DFT results

CsCl-type HoZn
functional: DFT (PBEsol)
electrical resistivity due to phonon scattering at room temperature along the least resistive direction: 70.81 micro-ohm cm
resistivity anisotropy ρ_max/ρ_min: 1.00
electron-phonon resistivity at 77 K in the Ziman approximation: 14.13 micro-ohm cm
temperature coefficient of resistivity (TCR) due to electron-phonon scattering at room temperature: 0.346 % per K
Drude scattering time τ at room temperature: 4.0 fs
ħω_p (PBEsol): 4.15 eV

orthorhombic Sr₃Al₂Si₂ (strontium aluminum silicide) (space group Immm)
functional: DFT (PBEsol)
electrical resistivity due to phonon scattering at room temperature along the least resistive direction: 24.86 micro-ohm cm
resistivity anisotropy ρ_max/ρ_min: 13.71
electron-phonon resistivity at 77 K in the Ziman approximation: 6.83 micro-ohm cm
temperature coefficient of resistivity (TCR) due to electron-phonon scattering at room temperature: 0.37 % per K
Drude scattering time τ at room temperature: 18.0 fs
ħω_p (PBEsol): 2.41 eV

tetragonal YbNiPF (space group P4/nmm)
functional: DFT (PBEsol)
electrical resistivity due to phonon scattering at room temperature along the least resistive direction: 22.19 micro-ohm cm
resistivity anisotropy ρ_max/ρ_min: 23.19
electron-phonon resistivity at 77 K in the Ziman approximation: 4.35 micro-ohm cm
temperature coefficient of resistivity (TCR) due to electron-phonon scattering at room temperature: 0.38 % per K
Drude scattering time τ at room temperature: 14.1 fs
ħω_p (PBEsol): 3.26 eV

hexagonal Hf₃Zr₃NiTe₂ (hafnium zirconium nickel telluride) (space group P6̄2m)
functional: DFT (PBEsol)
electrical resistivity due to phonon scattering at room temperature along the least resistive direction: 13.70 micro-ohm cm
resistivity anisotropy ρ_max/ρ_min: 21.25
electron-phonon resistivity at 77 K in the Ziman approximation: 6.22 micro-ohm cm
temperature coefficient of resistivity (TCR) due to electron-phonon scattering at room temperature: 0.36 % per K
Drude scattering time τ at room temperature: 15.7 fs
ħω_p (PBEsol): 2.88 eV

trigonal Y₃As₂Te (space group P3̄m1)
functional: DFT (PBEsol)
electrical resistivity due to phonon scattering at room temperature along the least resistive direction: 14.84 micro-ohm cm
resistivity anisotropy ρ_max/ρ_min: 2.72
electron-phonon resistivity at 77 K in the Ziman approximation: 2.81 micro-ohm cm
temperature coefficient of resistivity (TCR) due to electron-phonon scattering at room temperature: 0.363 % per K
Drude scattering time τ at room temperature: 21.3 fs
ħω_p (PBEsol): 3.49 eV

tetragonal Li₂PdH₂ (lithium palladium hydride) (space group I4/mmm)
functional: DFT (r2SCAN)
electrical resistivity due to phonon scattering at room temperature along the least resistive direction: 7.42 micro-ohm cm
resistivity anisotropy ρ_max/ρ_min: 18.30
Ziman resistivity ρ_e-ph at T = 77 K (r²SCAN): 0.79 micro-ohm cm
temperature coefficient of resistivity (TCR) due to electron-phonon scattering at room temperature, calculated with r2SCAN: 0.559 % per K
Drude relaxation time at room temperature (r2SCAN): 42.7 fs
r2SCAN plasma frequency: 3.25 eV

tetragonal ZrIn₃ intermetallic (space group I4/mmm)
functional: DFT (PBEsol)
electrical resistivity due to phonon scattering at room temperature along the least resistive direction: 13.58 micro-ohm cm
resistivity anisotropy ρ_max/ρ_min: 1.07
electron-phonon resistivity at 77 K in the Ziman approximation: 2.53 micro-ohm cm
temperature coefficient of resistivity (TCR) due to electron-phonon scattering at room temperature: 0.35 % per K
Drude scattering time τ at room temperature: 18.5 fs
ħω_p (PBEsol): 4.36 eV

cubic TiCoIrBe intermetallic (space group F4̄3m)
functional: DFT (PBEsol)
electrical resistivity due to phonon scattering at room temperature along the least resistive direction: 12.52 micro-ohm cm
resistivity anisotropy ρ_max/ρ_min: 1.00
electron-phonon resistivity at 77 K in the Ziman approximation: 1.55 micro-ohm cm
temperature coefficient of resistivity (TCR) due to electron-phonon scattering at room temperature: 0.40 % per K
Drude scattering time τ at room temperature: 133.6 fs
ħω_p (PBEsol): 1.71 eV